## Co2AuSe4 [I41/amd], neutral Vac_Au center, 28 atoms per supercell
r2SCAN results
average nearest-neighbor outward relaxation at the defect site: -0.061 Å
largest host-atom relaxation distance: 0.063 Å

## MgCd2Zn3Te6 [Pmm2], neutral Vac_Zn center (site 2 of 3), 24 atoms per supercell
r2SCAN results
average nearest-neighbor outward relaxation at the defect site: -0.109 Å
largest host-atom relaxation distance: 0.146 Å

## V4PS8 [F-43m], neutral vanadium antisite on the sulfur site (4-fold site), 26 atoms per supercell
PBEsol results
average nearest-neighbor outward relaxation at the defect site: -0.017 Å
largest host-atom relaxation distance: 0.293 Å

## TiMo2Si2C5 [R3m], neutral Vac_Ti center, 40 atoms per supercell
r2SCAN results
average nearest-neighbor outward relaxation at the defect site: 0.053 Å
largest host-atom relaxation distance: 0.111 Å